Calculated properties

LuCoSi in P4/nmm
functional: PET-OMat-S (machine-learned potential)
cell volume V (Z = 2): 98.92 Å³

MgRhZn in Imma, orthorhombic
functional: DFT-LDA
unit-cell volume (Z = 4): 180.2 Å³

Lu4Pd2N in Fd-3m, cubic
functional: r²SCAN
volume of the unit cell: 2154 Å³
number of atoms in the cell: 112
volume per atom: 19.23 Å³

WSe3 in P4/mbm, tetragonal
functional: GGA-PBEsol
unit cell volume: 564.8 Å³
number of formula units Z: 4

CdZnTe2 in P-4m2
functional: DFT-LDA
volume of the unit cell: 118.1 Å³
number of formula units Z: 1

BaCo2Ga3Al6 in P6/mmm, hexagonal
functional: r²SCAN
cell volume V: 212.0 Å³
number of atoms in the cell: 12
volume per atom: 17.67 Å³

LaTe3 in Cmcm
functional: r2SCAN+D3
unit cell volume: 516.0 Å³
number of atoms in the cell: 16

K2ZrMoN4 in I-4
functional: r²SCAN
volume of the conventional unit cell (Z = 2): 296.2 Å³

Cs3In(SO4)3 in R3c, rhombohedral
functional: r²SCAN
unit cell volume (hexagonal axes): 2078 Å³
number of formula units Z: 6
volume per atom: 18.23 Å³

PdIn in Pm-3m
functional: PET-OMAD-S (machine-learned potential)
conventional cell volume (2 atoms): 34.26 Å³

MnCl3 in P3_212, trigonal
functional: rVV10
remark: not the ground state; doubtful: the cells may differ in a second way, such as a distortion that only some of them made, so their differences needn't come from the stated change
volume of the unit cell: 555.7 Å³
number of formula units Z: 6
volume per atom: 23.15 Å³

BiSbSSeTe in Pm, monoclinic
functional: r2SCAN+D3(BJ)
cell volume V: 296.0 Å³
number of formula units Z: 2

Ag5PdSn2 in R3m
functional: PET-OMat-S (machine-learned potential)
cell volume (hexagonal axes, Z = 3): 456.0 Å³

Hf5NbSi4 in P4/m, tetragonal
functional: r²SCAN
conventional cell volume (10 atoms): 175.7 Å³

ZrNbCSi in R3m, rhombohedral
functional: GGA-PBEsol
conventional cell volume (hexagonal axes): 177.3 Å³
number of formula units Z: 3

Zr2FeSi2 in C2/m, monoclinic
functional: GGA-PBEsol
unit cell volume (Z = 4): 313.9 Å³

ZnVO3 in C2/c, monoclinic
functional: r2SCAN+U
unit cell volume (Z = 8): 431.6 Å³

Ir2CoGe4 in C2/m, monoclinic
functional: SevenNet-l3i5 (machine-learned potential)
unit cell volume (14 atoms): 230.8 Å³
volume per atom: 16.49 Å³

In6S7 in P21/m
functional: MS2
unit-cell volume: 601.6 Å³
number of atoms in the cell: 26
volume per atom: 23.14 Å³

Rh2SnSi in Pmmn, orthorhombic
functional: r²SCAN
unit cell volume: 131.6 Å³
number of formula units Z: 2

Pb4HgSe3Te2 in R3m, rhombohedral
functional: GGA-PBEsol
cell volume (hexagonal axes, 30 atoms): 870.5 Å³
volume per atom: 29.02 Å³

Pu2O2Se in P-3m1
functional: GGA-PBEsol
volume of the conventional unit cell: 87.14 Å³
number of atoms in the cell: 5
volume per atom: 17.43 Å³

SrTl2 in P63/mmc
functional: r²SCAN
volume of the conventional unit cell (6 atoms): 188.6 Å³

TaMo2W3Al2 in C2
functional: r²SCAN
unit-cell volume (Z = 2): 249.8 Å³